Computed values

r²SCAN run on Zr2FeCo (Fm-3m) finished: Zr atomic magnetic moment μ(Zr) = -0.38 Bohr magnetons, Fe atomic magnetic moment μ(Fe) = 1.50 Bohr magnetons, Co atomic magnetic moment μ(Co) = 1.38 Bohr magnetons
AFQMC on cohesion (with the RPA's size correction) run on AgBS2 (I-42d) finished: E_coh (AFQMC) = 4.09 eV atom⁻¹, relative correlation contribution to the cohesive energy = 43 %
r2SCAN-L run on CdBiSb (P1), neutral Bi-on-Cd antisite (site 2 of 2), 36-atom cell, from the pure elements (remark: doubtful: it includes the strain energy of another functional's geometry) finished: E_f = 0.23 eV
r2SCAN shifted to the HSE06 gap run on Cs2H9Re (P-62m) finished: ordinary-ray index of refraction at a wavelength of 589 nm = 1.73, refractive index for 589 nm light polarised parallel to the c-axis = 1.72
r²SCAN run on LiGaSiO4 (Pna21) finished: electron effective mass = 0.49 m₀
r²SCAN run on AlCs3O3(100) surface (P21/c), Cs-terminated, with O beneath finished: change in distance of the outermost Cs atoms from the slab midplane on relaxation = -0.29 Å
r2SCAN+rVV10 run on body-centered tetragonal In(101)/C15 NdMg2(111) interface finished: work of separation per unit area = 2.23 J/m2, minimum interfacial distance = 2.91 Å, ΔΦ (In relative to NdMg2) = 0.626 eV
r2SCANh run on BaO4Y2 (Pnma) finished: low-frequency dielectric constant = 17.2